Computed values

Compound, Symmetry, System, Functional, MLIP-predicted lowest ω_opt(Γ) (< 0 if imaginary) [cm^-1], "ω_max(Γ) (MLIP, no LO-TO splitting) [cm^-1]", "Lowest cell-doubling zone-boundary phonon frequency (MLIP, imaginary modes shown as negative) [cm^-1]", "Imaginary soft-mode frequency from an ML potential (most negative value, 0 if none) [cm^-1]", MLIP maximum phonon frequency [cm^-1], Average phonon frequency from a machine-learning interatomic potential [cm^-1]
Ga₁₆CdSr₇Te₁₆Se₁₆, P2, element: Cd, "a learned potential, harmonic, on a structure that the potential relaxed and DFT didn't", 33, 280, 20, 0, 280, 133